Simulation summary

When CoIrRuW [#47] is calculated with mBEEF, the cell volume V is 52.01 Å³ and the number of atoms in the cell is 4.

When GeSiO4 [Cmmm] is calculated with PET-OMat-S (machine-learned potential), the cell volume V is 106.4 Å³ and the number of atoms in the cell is 12.

We ran DFT-HSE06 on BaSr2MgSi2O8 [P-3m1] and found that its cell volume V is 183.7 Å³ and its number of atoms in the cell is 14.

When In3GaAl4N6P2 [Cm] is calculated with PET-OMAD-S (machine-learned potential), the cell volume V (32 atoms) is 462.3 Å³.

When TiGeO4 [P63mc] is calculated with rigid-ion Morse (force field), the cell volume V (Z = 2) is 264.2 Å³.

When Ga2Te5 [I4/m] is calculated with RPBE, the cell volume V (14 atoms) is 530.4 Å³ and the volume per atom is 37.89 Å³.

When WSrO$_4$ [#13] is calculated with DFT-PBEsol, the cell volume V is 165.0 Å³ and the number of atoms in the cell is 12.

We ran DFT-r2SCAN on Al$_3$N$_2$As [#119] and found that its cell volume V is 164.0 Å³, its number of atoms in the cell is 12 and its volume per atom is 13.66 Å³.

When MoSc$_2$Si$_5$ [#107] is calculated with r2SCAN+rVV10, the cell volume V (Z = 2) is 241.8 Å³.

We ran DFT-r2SCAN on AlFe$_5$Mn$_2$ [#166] and found that its cell volume V (hexagonal axes) is 301.7 Å³, its number of formula units Z is 3 and its volume per atom is 12.57 Å³.

We ran DFT-PBEsol on Cu$_2$AlCo [#99] and found that its cell volume V is 46.00 Å³, its number of atoms in the cell is 4 and its volume per atom is 11.50 Å³.

We ran PBEsol+D3(BJ) on In5AlP6 [P3m1] and found that its cell volume V (12 atoms) is 291.4 Å³.